Simulation summary

DFT-r2SCAN gives Zr2Cu2Si3 in P4/nmm, No. 129 a total spin moment of 0.00 μB per formula unit.

DFT-r2SCAN predicts that Sc4AuC2Sb in P-6m2, No. 187 has a total spin moment of 0.69 μB per formula unit.

r2SCAN+U predicts that MnGeF8 in C2/c (remark: the magnetic order is undecided) has a total spin moment of 0.00 μB per formula unit.

DFT-r2SCAN gives W3Te2Se4 in Cm, No. 8 a total spin moment of 0.00 μB per formula unit.

DFT-PBE gives Lu3H in R3m, No. 160 a total spin moment of 0.69 μB per formula unit.

DFT-PBEsol gives NiFe3 in Pmmm, No. 47 (remark: doubtful; another spin order may be lower) a total spin moment of 2.66 μB per formula unit.

DFT-r2SCAN gives K2B6H6 in Fm-3m, No. 225 a total spin moment of 0.00 μB per formula unit.

DFT-r2SCAN predicts that Be2VBO6 in C2, No. 5 has a total spin moment of 0.00 μB per formula unit.